First-principles data

formula; symmetry; measured; theory; result
triclinic Rb4H4Te2O10·10H2O; #2; -; r2SCAN meta-GGA; "energy above the hull (EAH) 0.0 meV per atom; E_coh 3.62 eV atom⁻¹; mass density 2.96 g/cm^3; formation energy E_f calculated with spin–orbit coupling (SOC) -1.205 eV atom⁻¹"
I2O5; P21/c; density 4.98 g/cm³ (298 K), formation enthalpy -158.07 kJ/mol, or -0.23404 eV/atom (298 K); r2SCAN meta-GGA; "energy above the hull (EAH) 0.0 meV per atom; E_coh 2.61 eV atom⁻¹; mass density 5.04 g/cm^3; formation energy E_f calculated with spin–orbit coupling (SOC) -0.203 eV atom⁻¹"
trigonal LiPbNpCl6; #163; -; r2SCAN+U; "energy above the hull (EAH) 59 meV per atom; mass density 4.34 g/cm^3"
monoclinic C14H17NO5; #4; -; r2SCAN+rVV10; "energy above the hull (EAH) 269 meV per atom; E_coh 4.74 eV atom⁻¹; mass density 1.41 g/cm^3"